Simulation summary

According to HSE03, NbAsP [P4/nmm, #129] has a calculated electronic band gap of 0.0 eV.
According to DFT (PBEsol), Zr₃SiSe [Cmcm, #63] (+0.8% (001) biaxial strain) has a frequency of the lowest Γ-point optical mode (negative values denote imaginary frequencies) of 78.17 cm^-1.
According to r2SCAN+rVV10, PaS₂Br₂ [C2/m, #12] has a hole effective mass along the b axis of 2.1 m_e and a hole mass along the a-axis of 9.8 m_e.
According to DFT (r2SCAN), ScLa₂SbO₇ [Imma, #74] (T = 300 K) has a phononic part of the thermal conductivity for heat flow along the crystallographic a axis of 3.4 W m⁻¹ K⁻¹, a phonon thermal conductivity along b of 4.3 W m⁻¹ K⁻¹ and a lattice thermal conductivity κ_l in the c direction of 3.3 W m⁻¹ K⁻¹.
According to DFT (r2SCAN), ScAlGe₂ (scandium aluminum germanide) [I4/mmm, #139] has a density of states at the Fermi energy of 0.30 per eV per atom.
According to r2SCAN+rVV10 with HSE06 band edges, an interstitial hydrogen atom in chalcopyrite SnZnSb₂ (in the growth regime where the defect forms most readily) has a defect formation energy at the valence band maximum (q = +1) of 1.49 eV and a defect formation energy at the valence band maximum (q = -1) of 2.18 eV.
At the PBEsol+DMFT level, intermetallic VAl₃ [Pm3̄m, #221] (under 12 GPa) shows a largest persistent d-electron local moment in the paramagnet of 0.604 μB, a largest instantaneous d-shell moment m_inst of 1.939 μB and an effective mass enhancement of 1.399.
At the r2SCAN+rVV10 level, HfZrS₄ (hafnium zirconium sulfide) [C2/m, #12] shows a lattice vibrational free energy at 50 K of 40 meV atom⁻¹, a lattice vibrational free energy at 100 K of 36 meV atom⁻¹, a lattice vibrational free energy at 200 K of 21 meV atom⁻¹, a lattice vibrational free energy at 298 K of -4 meV atom⁻¹, a lattice vibrational free energy at 600 K of -124 meV atom⁻¹ and a lattice vibrational free energy at 1000 K of -340 meV atom⁻¹.
At the DFT (r2SCAN) level, Sc₂MgON₂ [P2₁/m, #11] shows a magnetic moment per atom of 0.0 μB per atom.
At the r2SCAN with HSE06 band edges level, an interstitial hydrogen atom in K₂CdSe₂O₆ [R3̄m, #166] (in the growth regime where the defect forms most readily) (remark: further charges may be stable) shows a defect formation energy at the valence band maximum (q = +1) of -1.40 eV, a defect formation energy at the valence band maximum (q = 0) of 2.04 eV and a defect formation energy at the valence band maximum (q = -1) of 5.35 eV.
According to r2SCAN+rVV10, BiGa2Se4 [P4/nnc] has a single-axis rms displacement u_rms (Bi, 298 K) of 0.115 Å, a single-axis rms displacement u_rms (Ga, 298 K) of 0.111 Å and a single-axis rms displacement u_rms (Se, 298 K) of 0.111 Å.
At the r2SCAN+rVV10 level, Al₂WO₆ (aluminum tungsten oxide) [P4₂/mnm, #136] shows a magnetic moment per atom of 0.0 μB per atom.